Simulation summary

## LiRuO<sub>2</sub> [Pnnm]
r2SCAN meta-GGA results
nearest-neighbour bond length d(Li–O): 2.05 Å
nearest-neighbour bond length d(Ru–O): 2.06 Å

## Co<sub>2</sub>Ta<sub>4</sub>Se<sub>13</sub> [C2/m]
r2SCAN+rVV10 results
nearest-neighbour bond length d(Co–Se): 2.36 Å
nearest-neighbour bond length d(Ta–Se): 2.50 Å
shortest Se–Se distance: 2.62 Å

## La<sub>2</sub>Pd<sub>3</sub>Si<sub>2</sub> [C2/m]
r2SCAN meta-GGA results
nearest-neighbour bond length d(Pd–Si): 2.48 Å
nearest-neighbour bond length d(La–Si): 3.10 Å

## Na<sub>2</sub>BiSnCl<sub>8</sub> [P2/m]
r2SCAN+rVV10 results
nearest-neighbour bond length d(Sn–Cl): 2.56 Å
nearest-neighbour bond length d(Bi–Cl): 2.66 Å
nearest-neighbour bond length d(Na–Cl): 2.71 Å

## MgFeTi(PO<sub>4</sub>)<sub>3</sub> [R3c]
r2SCAN+U results
nearest-neighbour bond length d(P–O): 1.51 Å
nearest-neighbour bond length d(Ti–O): 1.87 Å
nearest-neighbour bond length d(Fe–O): 1.91 Å
nearest-neighbour bond length d(Mg–O): 2.12 Å

## RbBS<sub>2</sub>O<sub>8</sub> [P4/ncc]
r2SCAN meta-GGA results
nearest-neighbour bond length d(S–O): 1.43 Å
nearest-neighbour bond length d(B–O): 1.47 Å
nearest-neighbour bond length d(Rb–O): 2.90 Å

## V<sub>3</sub>Mo<sub>7</sub> [C2/m]
r2SCAN meta-GGA results
nearest-neighbour bond length d(V–Mo): 2.64 Å
shortest Mo–Mo distance: 2.67 Å

## Sc<sub>3</sub>MnPd<sub>2</sub> [Pmmm]
r2SCAN meta-GGA results
nearest-neighbour bond length d(Sc–Pd): 2.81 Å
nearest-neighbour bond length d(Sc–Mn): 2.83 Å